Computed values

Calculations on WNi4Ir in F-43m with r2SCAN yield a formation energy of -0.1 eV per atom.
With PBEsol, we obtain for Ti2GaN MAX phase a formation energy of -1.3 eV per atom.
With r2SCAN, we obtain for Pt3AgAu in Cm (Cm order) a formation energy of 0.0 eV per atom.
Calculations on Ti35V in P-6m2 with r2SCAN yield a formation energy of 0.0 eV per atom.